compound & space group & method & result \\
\hline
LiAg2ScF6 & P2_1/c & DFT-r2SCAN & effective mass of holes in the [10−1] direction 18 m_e; hole effective mass at 21° from the normal to the bc plane 31 m_e \\
Ce3UN6 & R-3 & r2SCAN shifted to the HSE06 gap & long-wavelength refractive index 3.00; high-frequency dielectric constant 9.02; optical constant n at 589 nm 3.49; long-wavelength Δn 0.129; birefringence (λ = 589 nm) 0.188; lowest photon energy with direct absorption coefficient α_dir ≥ 1 μm⁻¹ 2.51 eV \\